{"formula": "GaCrTeO6", "sg": "P42nm", "case": "temperature: 300, mass of: Te, mass: 61.0", "xc": "Boltzmann equation in r2SCAN+U, with Te's mass set to 61", "remark": "without scattering by spins", "r2SCAN+U Boltzmann-transport lattice thermal conductivity κ_lat at 300 K, averaged over x, y and z, with the mass of one element artificially changed [W m-1 K-1]": 27.24, "largest principal value of the r2SCAN+U BTE lattice thermal conductivity tensor at 300 K after mass substitution on one element [W m-1 K-1]": 30.56, "smallest principal value of the lattice thermal conductivity tensor at 300 K from the Boltzmann transport equation with r²SCAN+U and a modified mass for one element [W m-1 K-1]": 25.57, "ratio of κ_ph in the most conductive direction to that in the least conductive at 300 K with one element assigned a different mass (BTE, r2SCAN with Hubbard U)": 1.20, "average κ_L without isotope scattering at 300 K (r2SCAN+U BTE, one element's mass changed) [W m-1 K-1]": 27.78, "r²SCAN+U phonon BTE thermal conductivity in the a direction at 300 K with a modified mass for one atomic species [W m-1 K-1]": 25.57}